First-principles data

- crystalline MoW on amorphous ZrO2 with 4.5 O/nm² between them: r2SCAN (remark: a learned potential made the glass; this method failed its lab check) effective work function 4.014 eV
- Co3Ti on a ZrO2 substrate: r2SCAN (remark: a learned potential made the glass; this method failed a lab check: effective work function on HfO₂) effective work function 4.089 eV
- crystalline W3TaC4 on a ZrO2 substrate, with 2 interfacial O atoms per nm²: r2SCAN (remark: a learned potential made the glass; this method failed its lab check) effective work function 4.614 eV
- Sb3Pt on a HfO2 substrate: r2SCAN (remark: a learned potential made the glass; this method failed a lab check: effective work function on HfO₂) effective work function 4.801 eV
- crystalline Nb3Mo on amorphous Al2O3 with 2 O/nm² between them: r2SCAN (remark: a learned potential made the glass; this method failed its lab check) effective work function 3.979 eV
- crystalline AgTa on a ZrO2 substrate, with 7 interfacial O atoms per nm²: r2SCAN (remark: a learned potential made the glass; this method failed its lab check) effective work function 4.007 eV
- largely disordered Ba3Al on a HfSiO4 substrate, with 4.5 interfacial O atoms per nm²: r2SCAN (remark: a learned potential made the glass; this method failed its lab check) effective work function 3.500 eV
- largely disordered LuPt on an Al2O3 substrate, with 4.5 interfacial O atoms per nm²: r2SCAN (remark: a learned potential made the glass; this method failed its lab check) effective work function 3.803 eV
- CuHf on a HfO2 substrate: r2SCAN (remark: a learned potential made the glass; this method failed a lab check: effective work function on HfO₂) effective work function 3.53 eV